First-principles data

compound	symmetry	functional	remark	result
Ti5CuBi3	No. 193	r²SCAN+rVV10	-	magnetic moment per formula unit 0.00 μB
Sc5As2S	No. 62	r2SCAN	-	total spin moment 0.00 μB per formula unit
Ce3Ni4Si4	No. 71	r2SCAN	-	magnetic moment 0.00 μB/formula unit
PaMgPt2	No. 225	r2SCAN	-	net moment 0.00 μB/formula unit
half-Heusler HfIrSb	F-43m	rev-vdW-DF2	-	magnetic moment 0.00 μB/formula unit
PdTi3Sn12O32	No. 69	r²SCANh	-	net magnetic moment per formula unit 0.00 μB
Hf2Pt2Co2ZnGa	No. 115	TM	another spin order may be lower	net moment 3.00 μB/formula unit
CsKFeGeTe4	No. 23	r²SCAN+rVV10	another spin order may be lower	total magnetic moment 4.0 μB/formula unit
Nb2Si	No. 140	PBE	-	magnetic moment 0.00 μB/formula unit
InBS3	No. 148	r²SCAN+rVV10	-	magnetic moment 0.00 μB/formula unit
Ta2NbB6	No. 164	r2SCAN	-	net moment 0.00 μB/formula unit
Ni9Zn3O16	C2	r2SCAN	another spin order may be lower	magnetic moment 1.90 μB/formula unit
InGa3As4	I-42m	r²SCAN+rVV10	-	net moment 0.00 μB/formula unit
GaGe3N5	No. 62	r2SCAN	-	magnetic moment per formula unit 0.00 μB
NaTa3N5	No. 63	PBE	-	total magnetic moment per formula unit 0.00 μB
Ag2NiGaF8	No. 65	r²SCAN+rVV10	another spin order may be lower	total spin moment 1.00 μB per formula unit
tetragonal antiperovskite lithium hydroxychloride	-	r²SCAN+D4	-	net magnetic moment per formula unit 0.00 μB
HfTaV2O6	No. 146	HSE06	not the ground state	magnetic moment 5.0 μB per formula unit
Fe2MnB2	No. 127	r2SCAN	-	magnetic moment 7.00 μB/formula unit
calcium peroxide	No. 58	r²SCAN+rVV10	-	net moment per formula unit 0.00 μB
Cu2Ni5	No. 12	PBEsol	other calculations of this phase find no net moment	total magnetic moment 2.29 μB/formula unit
Co5Ni6Al	No. 71	TM	another spin order may be lower	total spin moment 11.55 μB per formula unit
Tm6CoBi2	No. 189	r2SCAN	4f moments left out	net magnetic moment 3.1 μB/formula unit
CuGa3O5	No. 129	r2SCAN	-	net magnetic moment 0.00 μB per formula unit
Ba2ZnP2	No. 72	r²SCAN+rVV10	-	net magnetic moment 0.00 μB per formula unit
InFeO3	No. 194	PBEsol	other calculations of this phase find no net moment	net magnetic moment per formula unit 2.74 μB
MgCoO(AsO4)	C2/c	r²SCAN+U	-	total spin moment 0.00 μB/formula unit
MgTi2Au3	No. 123	r²SCAN+D3(BJ)	another spin order may be lower	total magnetic moment 1.99 μB/formula unit
NaCl-type plutonium arsenide	-	LDA (VWN)	other calculations of this phase find no net moment	magnetic moment 4.97 μB/formula unit
KPuSn2Cl8	No. 2	r²SCAN+rVV10	-	magnetic moment per formula unit 5.00 μB
CaPtGa5	P4/mmm	r2SCAN	-	total spin moment 0.00 μB/formula unit
NbNi3Se5	Cm	r²SCAN+rVV10	the magnetic order is undecided	magnetic moment 0.00 μB/formula unit